Computed values

Within r2SCAN+rVV10, gamma-CuBr [F-43m] is found to have a highest AO figure of merit for longitudinal acoustic waves of 17.22 10⁻¹⁵ s³/kg, a highest value of the Brillouin figure n⁷p²/(ρv) of 514.7 10⁻⁹ m² s/kg, a pressure dependence of the mean index of refraction d⟨n⟩/dP of 5.89 10⁻³ per GPa and a maximum stress-optic coefficient of 68.8 per TPa.